Computed values

Task: estimate the HSEsol result for Cu2ZnTiS4 [I-42m].
Answer: unit cell volume 296.6 Å³, number of atoms in the cell 16 and volume per atom 18.54 Å³

Task: estimate the PBEsol+U result for α-MgSO4.
Answer: unit cell volume (24 atoms) 266.7 Å³ and volume per atom 11.11 Å³

Q: What does PET-OMAD-S (machine-learned potential) give for Rb4AgInH8 [Cmmm]?
A: The cell volume is 612.4 Å³, the number of formula units Z is 2 and the volume per atom is 21.87 Å³.

Task: estimate the r²SCAN+rVV10 result for LiOH·H2O [C2/m].
Answer: volume of the unit cell (Z = 4) 175.7 Å³

Task: estimate the SevenNet-0 (machine-learned potential) result for CaCoPd2Ga4 [R-3m].
Answer: cell volume V (hexagonal axes, 24 atoms) 409.8 Å³ and volume per atom 17.08 Å³

Task: estimate the PBEsol result for HfTiGa2As2 [C2].
Answer: cell volume 197.5 Å³ and number of formula units Z 2

Task: estimate the r²SCAN result for SrPbSe2 [P4/mmm].
Answer: cell volume 120.7 Å³, number of atoms in the cell 4 and volume per atom 30.19 Å³

Q: What does LDA give for Zr3HfCN3 [Amm2]?
A: The cell volume V (Z = 2) is 188.1 Å³.